[r²SCAN] LaNdO2(O2) [Cm]: density ρ = 6.39 g/cm3, energy relative to the most stable decomposition products = 3 meV atom⁻¹
[r²SCAN+rVV10] amorphous Al0.76Ta0.24Ox (remark: a learned potential made the glass): density ρ = 4.85 g/cm3